DFT results

[r²SCAN with the gap of HSE06, with independent particles] GeO4PbSr (P212121): max. principal optical refractive index extrapolated to zero photon energy = 1.97, E0 (Wemple-DiDomenico model) = 8.3 eV
[r²SCAN with the gap of HSE06, with independent particles] wolframite indium tantalate: max. principal optical refractive index extrapolated to zero photon energy = 2.09, E0 (Wemple-DiDomenico model) = 9.3 eV